crystal	space group	system	functional	average surface energy [J/m²]	filled surface-state position with respect to the VB maximum [eV]	lowest empty surface level below the bottom of the conduction band [eV]	average tensile surface stress (τ11 + τ22)/2 [N/m]
Y2Si2O7	P21/m	(010) surface, ending in half a plane of Y over 2 O	DFT (r2SCAN)	1.52	0.38	1.41	-0.2